Rb8I3BrCl4 (R-3m)
functional: r2SCAN+rVV10
electron effective mass in the ab plane: 0.41 m₀
electron effective mass along c: 0.38 m₀

SnGeI4 (P2/m, no. 10)
functional: r2SCAN+rVV10
electron effective mass along c: 0.25 m₀
electron effective mass along the b axis: 0.26 m₀
electron effective mass me* along the a direction: 1.5 m₀

Tl3NbBr2F6 (P-3m1)
functional: DFT (r2SCAN)
electron effective mass along c: 18 m₀

Ni3TiSb2(PO4)6 (R3, no. 146)
functional: r2SCAN+U
electron effective mass in the ab plane: 2.5 m₀
electron effective mass along c: 1.6 m₀